Simulation summary

TiAuB [Cmcm]
functional: r2SCAN meta-GGA
bulk modulus: 199 GPa

cubic cadmium telluride (100) grown on matlockite-type lead fluorobromide (001)
functional: r2SCAN+rVV10
work of separation: 0.19 J/m²
shortest distance across: 3.24 Å
interface dipole: 0.15 eV

C4H4GaI3N2 [P-1], -1.6% biaxial strain in the (001) plane
functional: rVV10
remark: doubtful
hole mass (harmonic mean over directions): 1.746 m_e

ScMg6Ag [P4/mmm]
functional: r2SCAN meta-GGA
colour CIELAB (L*): 88
colour CIELAB (a*): 1
colour CIELAB (b*): 1
colour CIELAB (C*): 2

Zr2Ti5Co2Ni [P4/mbm]
functional: r2SCAN meta-GGA
states at the Fermi level per eV per atom of its element (Zr 4d): 1.00
states at the Fermi level per eV per atom of its element (Ti 3d): 0.91
states at the Fermi level per eV per atom of its element (Co 3d): 0.34
states at the Fermi level per eV per atom of its element (Ni 3d): 0.57

Ti3Zn3C(110) surface [Fd-3m]
functional: r2SCAN meta-GGA
work function: 3.9 eV

MoNi3 contact on aluminum phosphide (001)
functional: r2SCAN meta-GGA
interface energy: 0.79 J/m²

Pt1.5Pd0.5Al3 [P-3m1], random alloy
functional: r2SCAN meta-GGA
mean nearest neighbour distances (Pt–Pt): 2.98 Å
mean nearest neighbour distances (Pt–Pd): 2.95 Å
mean nearest neighbour distances (Pt–Al): 2.60 Å
mean nearest neighbour distances (Pd–Pd): 2.93 Å
mean nearest neighbour distances (Pd–Al): 2.60 Å